formula, symmetry, functional, volume per atom [Å3/atom]
Ti4S3O3, C2, PET-OMat-S (machine-learned potential), 14.6